Calculated properties

GaLa₂Ge₂ (C2/m) | r²SCAN | real part of the relative permittivity at 633 nm: 8.4 | imaginary permittivity ε″ at 633 nm: 19
Bi₂HoK₃Se₆ (C2/m) | r2SCAN+rVV10 | zz component of the Bi electric-field-gradient tensor in its principal axis system: -2.28 ×10²¹ V/m² | (Vxx − Vyy)/Vzz at the Bi site: 0.01 | Bi quadrupolar coupling magnitude: 23.3 MHz | highest Bi NQR frequency: 3.88 MHz
Pd₆Bi₄O₁₉ (I23) | r²SCAN | average volume per atom: 12.1 A^3/atom
BiTeBr (P3m1) | r2SCAN+rVV10 | hole effective mass in the ab plane: 0.93 m_0 | effective mass of holes in the c direction: 0.73 m_0
AlAgPdZr (F4̄3m) | r²SCAN | unscreened free-carrier plasma energy ħω_p: 3.88 eV | position of the lowest plasmon resonance: 13.45 eV | interband transition threshold: 0.37 eV | solar absorptance of an opaque sample: 49 % | T_lum (film thickness 10 nm): 33 % | average interband contribution to Im(ε) in the 800–2500 nm range: 28
Cu₅PdNi₆ (Immm) | r²SCAN | net spin moment: 0.27 μ_B/atom
ScTeSe₄ (C2/m) | r2SCAN+D3(BJ) | average volume per atom: 25.7 A^3/atom
elpasolite SmNaCs₂F₆ | r²SCAN | volumetric mass density: 4.84 g cm⁻³ | signed distance to the hull of all other phases (positive above): 0 meV per atom